Computed values

1. PdZn₂O₄ (P4₁22): DFT (r2SCAN) unit cell volume (Z = 4) 306.3 Å³
2. tetrabromogermane (I4̄2m): r²SCAN+D3(BJ)-ATM volume of the unit cell 351.8 Å³, number of atoms in the cell 10
3. Sc2RhO5 (C2/m): DFT (r2SCAN) cell volume V 205.8 Å³, number of atoms in the cell 16, volume per atom 12.86 Å³
4. ZrSc₄N₂ (I4/mmm): DFT (r2SCAN) unit cell volume (14 atoms) 233.2 Å³, volume per atom 16.66 Å³
5. Ru₃Ta₂ (Fmmm): DFT (PBEsol) cell volume 307.2 Å³, number of formula units Z 4
6. TcMnI₃Br₃ (P1): r²SCAN+U unit-cell volume (Z = 1) 283.6 Å³
7. Th₅LaCs₂O₁₁N (P3̄m1): hybrid DFT (HSE06) volume of the unit cell 696.4 Å³, number of atoms in the cell 40, volume per atom 17.41 Å³
8. HfSn3O6 (P4/mmm): MACE-MPA-0 (machine-learned potential) volume of the conventional unit cell (Z = 1) 139.4 Å³, volume per atom 13.94 Å³